{"compound": "M-type LuTaO4", "space_group": "C2/c, no. 15", "method": "GGA-PBE", "volume of the unit cell [Å³]": 292.3, "number of atoms in the cell": 24}
{"compound": "orthorhombic Gd2OS2", "space_group": "Pnma, no. 62", "method": "r²SCAN", "conventional cell volume [Å³]": 412.6, "number of formula units Z": 4, "volume per atom [Å³]": 20.63}